DFT results

With r2SCAN+rVV10, we obtain for CsSmS2 (P63/mmc) a S NQCC (absolute value) of 0.070 MHz and a maximum sulfur nuclear quadrupole resonance (NQR) frequency of 0.035 MHz. With r2SCAN+rVV10, we obtain for triclinic C12H20AuN3Se (#2) a mean Bader basin volume V_Bader of N of 15.4 Å^3, a mean Bader basin volume V_Bader of H of 6.5 Å^3, a mean Bader basin volume V_Bader of Au of 30.4 Å^3, a mean Bader basin volume V_Bader of C of 9.2 Å^3 and a mean Bader basin volume V_Bader of Se of 30.8 Å^3. Calculations on tetragonal potassium ozonide (#140) with r²SCAN yield a second-order elastic constant C11 of 43.1 GPa, a second-order elastic constant C12 of 14.6 GPa, a second-order elastic constant C13 of 12.3 GPa, a second-order elastic constant C33 of 36.8 GPa, a second-order elastic constant C44 of 8.5 GPa and a second-order elastic constant C66 of 10.8 GPa. With r2SCAN+rVV10 with HSE06 band edges, we obtain for Fm-3m Ag(100) on Pm-3m SrTiO3(100) (remark: this method failed a lab check: a barrier's change between two metals on one substrate) an n-type Schottky barrier height of 0.201 eV and a p-type Schottky barrier height of 3.13 eV. With r2SCAN+U, we obtain for cubic BaSrBiFeO6 (#216) a highest spin moment in any atom-centred sphere of 3.92 Bohr magnetons. Calculations on PbFCl-type zirconium oxysulfide (001) (outermost layer S, subsurface Zr, from the bulk band edges) with HSE06 yield a valence band maximum below the vacuum level of 7.19 eV. Calculations on xenotime-type lutetium phosphate (-1.5% uniaxial strain along [001]) with r2SCAN+D4 yield an E(ε) − E(0) of 2.795 meV/atom and a uniaxial stress (tension positive) of -5.305 GPa. With r²SCAN, we obtain for hexagonal Ru7B3 (21-31) (#186) a surface energy σ of 2.80 J/m^2. With r2SCAN+rVV10, we obtain for rhombohedral BaSrPdAl (#160) an EFG Vzz (Al) of 1.93 ×10²¹ V/m², an EFG asymmetry parameter η at the Al site of 0.00, an Al NQCC (absolute value) of 6.85 MHz and a maximum aluminum nuclear quadrupole resonance (NQR) frequency of 2.06 MHz. With r²SCAN, we obtain for orthorhombic SrZn2 (#74) a largest phonon frequency in the Brillouin zone of 157 cm-1, a centroid of the phonon DOS of 104 cm-1, a Debye temperature θD from the average phonon frequency of 200 K, a width of the widest forbidden frequency range between phonon bands of 0 cm-1, a ZPVE of 19.4 meV/atom and a specific isochoric heat capacity cv at T = 298 K of 0.335 J/(g K). With r2SCAN+rVV10, we obtain for amorphous Ti65Zr27Si8 oxide (remark: a learned potential made the glass; this method failed its lab check; its conductivities tend to be low) a κAF at 100 K of 0.506 W/(m·K), a κAF at 150 K of 0.745 W/(m·K), a κAF at 200 K of 0.920 W/(m·K), a κAF at 250 K of 1.04 W/(m·K), a κAF at 400 K of 1.24 W/(m·K) and a κAF at 500 K of 1.31 W/(m·K). With r2SCAN+rVV10, we obtain for tetragonal AgCuHgGeSe4 (#82) an incompressibility of 61 GPa. With r²SCAN, we obtain for tetragonal Ca5Cu2Sn (#140) a closest Cu–Cu contact distance of 2.37 Å, a closest Ca–Cu contact distance of 3.09 Å and a closest Ca–Sn contact distance of 3.32 Å. Calculations on monoclinic Sr2Au8Bi (#12) with r²SCAN yield a Bi NQCC (absolute value) of 459 MHz and a maximum bismuth nuclear quadrupole resonance (NQR) frequency of 76.4 MHz. Calculations on a N_O center in monoclinic Zn4O(AsO4)2 (#14) (site 4e at 0.28 0.18 0.15, in the growth that favours it most) with r2SCAN with HSE06 band edges yield a defect formation enthalpy with the Fermi energy at midgap of 3.58 eV. With r²SCAN, we obtain for tetragonal Fe3Co4Rh (#123) a Re(ε) at 633 nm of -3.8 and an Im(ε) at 633 nm of 23. Calculations on conduction electrons in triclinic Ba2GaHP4O14 (#2) with r2SCAN + spin-orbit coupling yield a S at carrier concentration 1e+18 cm⁻³ and T = 900 K of -550 μV/K, a S at carrier concentration 1e+19 cm⁻³ and T = 900 K of -353 μV/K and a S at carrier concentration 1e+20 cm⁻³ and T = 900 K of -168 μV/K. With LDA, we obtain for tetragonal CaSnTe2 (#123) an incompressibility of 48 GPa. With r2SCAN+rVV10, we obtain for an orthorhombic Cr3C2(001)/cubic CuI(110) junction (remark: this method failed a lab check: work of separation) a separation work of 1.61 J/m^2. With r²SCAN, we obtain for rhombohedral Sr4Ga2Al (#166) a cell volume per atom of 33.8 Å3/atom. Calculations on tetragonal Mg3Pt12Ge (#123) with r²SCAN yield a CIE 1976 lightness of 84, an a* value of -1, a b* of 4 and a C* value in CIELAB color space of 4. Calculations on monoclinic NaAc2InTe4 (#10) with HSE06 yield a theoretical min. direct gap of 1.53 eV, a theoretical band gap including spin-orbit coupling of 1.05 eV and a theoretical smallest direct gap including spin–orbit coupling (SOC) of 1.49 eV. Calculations on NaSrP (P-62m) with r2SCAN+rVV10 yield an average Na vibrational frequency ωav of 182 cm-1, an average Sr vibrational frequency ωav of 107 cm-1 and an average P vibrational frequency ωav of 198 cm-1. Calculations on orthorhombic aluminum magnesium boride (#74) with r²SCAN yield an ε2^inter(3 eV) of 3.0 and an ε2^inter(5 eV) of 8.9.